Calculated properties

| compound | symmetry | functional | ε_∞ (IPA) | maximum theoretical power conversion efficiency (PCE) of a solar absorber layer 500 nm thick [%] | absorption coefficient at 589 nm [per μm] |
|---|---|---|---|---|---|
| Zn4Ga2Te5 | I41/amd | r²SCAN+rVV10 with independent particles and HSE06's gap | 8.90 | 14.1 | 6.61 |